DFT results

Formula, Space group, Theory, Unscreened plasma energy of free electrons [eV], Least unscreened plasma energy over polarisations [eV], Lowest plasmon [eV], Sunlight absorbed by an opaque piece [%], Daylight through a 10 nm film [%], Width of hyperbolic range [eV]
CoBe2, Cmcm, r2SCAN, 4.90, 3.82, 22.56, 44, 24, 0.00